- tetragonal Ca3BN3 in P4/mmm, (001) plane strained biaxially by -3.6%: PBEsol lowest q = 0 optical phonon frequency ν_opt (minus sign if imaginary) 103.2 cm^-1
- D022 tantalum trialuminide, (110) plane strained biaxially by -1.2%: EAM (force field) lowest q = 0 optical phonon frequency ν_opt (minus sign if imaginary) 115.2 cm^-1